Computed values

Q: What does r²SCAN+rVV10 give for AsP (space group C2/m, no. 12)?
A: The conventional cell volume is 172.6 Å³ and the number of atoms in the cell is 8.